1. Bi2Ag3Na3 (R-3m, rhombohedral): PBEsol unit cell volume (hexagonal axes) 616.1 Å³, number of formula units Z 3, volume per atom 25.67 Å³
2. HgCdCl4 (C2/m, monoclinic): PET-MAD-S 1.6+D3(BJ) (machine-learned potential) conventional cell volume (12 atoms) 302.8 Å³
3. WTeCrMoSe12 (P4): PBEsol unit-cell volume (Z = 1) 474.1 Å³, volume per atom 29.63 Å³
4. GaZnRbSb2O8 (P42/m, tetragonal): r2SCAN conventional cell volume (52 atoms) 653.6 Å³
5. CdZn3Te4 (P63mc, hexagonal): PBEsol volume of the conventional unit cell 470.0 Å³, number of atoms in the cell 16, volume per atom 29.38 Å³
6. Ir15Pd2Ag15S32 (Pm, monoclinic): r2SCANh unit cell volume 1245 Å³, number of formula units Z 1
7. VZrC2 (P4/mmm, tetragonal): PBE unit cell volume (Z = 1) 44.75 Å³, volume per atom 11.19 Å³
8. copper (I4/mmm, tetragonal): MS2 volume of the unit cell (2 atoms) 22.34 Å³
9. Rh14NiCo (Amm2, orthorhombic): r2SCAN volume of the unit cell 431.4 Å³, number of formula units Z 2
10. B3N2P (P63/mmc, hexagonal): rVV10 unit cell volume (Z = 2) 139.6 Å³, volume per atom 11.63 Å³
11. LiBaAlSb2 (I-4m2): PBEsol volume of the conventional unit cell (Z = 2) 271.1 Å³, volume per atom 27.11 Å³
12. Th2Ge (I4/mcm): PBEsol unit cell volume (12 atoms) 320.7 Å³, volume per atom 26.73 Å³
13. SnSi3 (R3m, rhombohedral): SCAN cell volume (hexagonal axes, 12 atoms) 279.8 Å³, volume per atom 23.31 Å³
14. ZrS2I2 (P-1, triclinic): PET-OMAD-S+D3(BJ) (machine-learned potential) unit cell volume 271.4 Å³, number of formula units Z 2
15. YKSe2 (R-3m, rhombohedral): r2SCAN+rVV10 conventional cell volume (hexagonal axes, Z = 3) 342.7 Å³
16. olivine-type calcium orthogermanate: HSE06 cell volume V (28 atoms) 406.6 Å³
17. rubidium hexafluorobismuthate (R-3, rhombohedral): HSE06 unit cell volume (hexagonal axes, Z = 3) 661.0 Å³
18. Ni3PtFe4 (C2/m, monoclinic): PET-OMat-S (machine-learned potential) volume of the unit cell 191.0 Å³, number of formula units Z 2
19. AlGdDy (Pnma, orthorhombic): PBE+U unit cell volume 323.0 Å³, number of atoms in the cell 12
20. Nb2TaZrN4 (P3m1, trigonal): PBEsol cell volume V 85.78 Å³, number of formula units Z 1
21. gamma′-Ni3Al (Pm-3m): r2SCAN+rVV10 unit cell volume 43.48 Å³, number of formula units Z 1, volume per atom 10.87 Å³
22. Ni2AgMo (Pmm2, orthorhombic): PBEsol unit cell volume (Z = 1) 52.10 Å³
23. AlMnAg2F7 (Ima2, orthorhombic): PBE+U unit-cell volume 610.7 Å³, number of formula units Z 4, volume per atom 13.88 Å³
24. Li3Zn (Pm-3m, cubic): LDA unit-cell volume (4 atoms) 60.33 Å³